DFT results

| Compound | Space group | Method | Result |
|---|---|---|---|
| Ba₄H₄At₃I | I4mm | r2SCAN meta-GGA | unit-cell volume (24 atoms) 734.4 Å³; volume per atom 30.60 Å³ |
| La₂LuAlO₆ | C2/m | r2SCAN meta-GGA | unit-cell volume 255.2 Å³; number of atoms in the cell 20; volume per atom 12.76 Å³ |
| NiCoO₂ | R3̄m | DFT (PBEsol) | unit-cell volume (hexagonal axes, 12 atoms) 110.9 Å³; volume per atom 9.242 Å³ |
| Hg₅Cd₅Se₄S₆ | P2 | r2SCAN+rVV10 | unit-cell volume (20 atoms) 532.0 Å³ |
| AuCuBr2 | P3m1 | DFT (PBE) | unit-cell volume 107.2 Å³; number of atoms in the cell 4 |
| LiOsO₃ (lithium osmate) | R3̄c | r2SCAN meta-GGA | unit-cell volume (hexagonal axes, 30 atoms) 293.1 Å³; volume per atom 9.771 Å³ |
| BaO₂ (barium dioxide) | Cmcm | DFT (PBEsol) | unit-cell volume (12 atoms) 246.9 Å³ |
| FeSn₂Ge | P3̄m1 | r2SCAN meta-GGA | unit-cell volume (Z = 18) 1848 Å³; volume per atom 25.66 Å³ |